{"formula": "Eu2Cs2AsSb", "sg": "#99", "xc": "DFT-PBEsol", "unit cell volume [Å³]": 241.8, "number of formula units Z": 1}
{"formula": "Al3In3P2Sb4", "sg": "#156", "xc": "B1WC", "unit cell volume (12 atoms) [Å³]": 339.5}
{"formula": "Ba3InS4Cl", "sg": "I4/mcm", "xc": "AM05", "unit cell volume [Å³]": 995.8, "number of atoms in the cell": 36}
{"formula": "NiCo2Fe", "sg": "#139", "xc": "PET-OMat-S (machine-learned potential)", "unit cell volume [Å³]": 88.40, "number of formula units Z": 2}
{"formula": "NiPt5Ge3Si", "sg": "#38", "xc": "DFT-PBEsol", "unit cell volume (20 atoms) [Å³]": 304.6}
{"formula": "Co2GeSi", "sg": "#4", "xc": "DFT (LDA)", "unit cell volume [Å³]": 88.05, "number of formula units Z": 2}
{"formula": "Ti2CoGe2", "sg": "#127", "xc": "PET-OMat-S (machine-learned potential)", "unit cell volume (Z = 2) [Å³]": 149.2}
{"formula": "Cu3Nb", "sg": "#139", "xc": "DFT-r2SCAN", "unit cell volume (Z = 2) [Å³]": 105.0}
{"formula": "MnSrSbAs", "sg": "#139", "xc": "DFT-r2SCAN", "unit cell volume [Å³]": 411.4, "number of formula units Z": 4}
{"formula": "Ta2Mg5CaO2N6", "sg": "#44", "xc": "DFT-r2SCAN", "unit cell volume [Å³]": 340.2, "number of formula units Z": 2}
{"formula": "SnPb2F6", "sg": "#13", "xc": "DFT-r2SCAN", "unit cell volume (36 atoms) [Å³]": 610.6}
{"formula": "fcc Rh", "xc": "DFT (LDA)", "unit cell volume (4 atoms) [Å³]": 53.18}
{"formula": "AuPt2Mg3H3", "sg": "#47", "xc": "DFT-r2SCAN", "unit cell volume (9 atoms) [Å³]": 109.7}
{"formula": "Sn2Sc6N", "sg": "#225", "xc": "SevenNet-0 (machine-learned potential)", "unit cell volume [Å³]": 724.9, "number of formula units Z": 4}
{"formula": "AgSrSb", "sg": "#194", "xc": "mBEEF", "unit cell volume [Å³]": 172.8, "number of atoms in the cell": 6}
{"formula": "Mn4CuZnO8", "sg": "#216", "xc": "MACE-MPA-0 (machine-learned potential)", "unit cell volume [Å³]": 628.3, "number of formula units Z": 4}
{"formula": "Sn4PdCo2", "sg": "#166", "xc": "DFT-PBEsol", "unit cell volume (hexagonal axes, Z = 3) [Å³]": 388.3}
{"formula": "Zr3S", "sg": "#182", "xc": "DFT (LDA)", "unit cell volume [Å³]": 165.5, "number of atoms in the cell": 8}
{"formula": "La2CdZnBi2O2", "sg": "P-4m2", "xc": "MACE-MPA-0 (machine-learned potential)", "unit cell volume [Å³]": 187.1, "number of atoms in the cell": 8}
{"formula": "Al4InP2As3", "sg": "#160", "xc": "DFT-PBEsol", "unit cell volume (hexagonal axes, 30 atoms) [Å³]": 684.4, "volume per atom [Å³]": 22.81}
{"formula": "Pb4SnSe2Te3", "sg": "Imm2", "xc": "PET-OMat-S (machine-learned potential)", "unit cell volume (Z = 2) [Å³]": 656.9}
{"formula": "TlSiAsO6", "sg": "P312", "xc": "r2SCAN+rVV10", "unit cell volume (Z = 1) [Å³]": 93.78}
{"formula": "Ca4SnPbO8", "sg": "P2/m", "xc": "MACE-MPA-0 (machine-learned potential)", "unit cell volume [Å³]": 195.0, "number of formula units Z": 1, "volume per atom [Å³]": 13.93}
{"formula": "CCl3F3Ge", "sg": "C2/m", "xc": "SevenNet-l3i5+D3(BJ) (machine-learned potential)", "unit cell volume (Z = 4) [Å³]": 705.5, "volume per atom [Å³]": 22.05}
{"formula": "Ni3Ru2Co2", "sg": "#160", "xc": "SevenNet-l3i5 (machine-learned potential)", "unit cell volume (hexagonal axes) [Å³]": 251.8, "number of atoms in the cell": 21}
{"formula": "Sn4SSe3", "sg": "#166", "xc": "DFT-r2SCAN", "unit cell volume (hexagonal axes, 24 atoms) [Å³]": 637.3, "volume per atom [Å³]": 26.55}
{"formula": "Ruddlesden-Popper ZrSr2O4", "sg": "#139", "xc": "DFT-r2SCAN", "unit cell volume [Å³]": 216.6, "number of formula units Z": 2}
{"formula": "KTP-type RbTiO5P", "xc": "optB88-vdW", "unit cell volume [Å³]": 901.8, "number of formula units Z": 8, "volume per atom [Å³]": 14.09}
{"formula": "Cu3PbS2Se2", "sg": "#42", "xc": "DFT-r2SCAN", "unit cell volume [Å³]": 686.1, "number of atoms in the cell": 32}
{"formula": "ScSr2O3", "sg": "#71", "xc": "DFT-r2SCAN", "unit cell volume [Å³]": 176.0, "number of atoms in the cell": 12}
{"formula": "SiGeO4", "sg": "#14", "xc": "rigid-ion Morse (force field)", "unit cell volume [Å³]": 106.5, "number of formula units Z": 2}
{"formula": "CoSi2", "sg": "I4/mcm", "xc": "DFT-PBEsol", "unit cell volume [Å³]": 141.9, "number of formula units Z": 4, "volume per atom [Å³]": 11.82}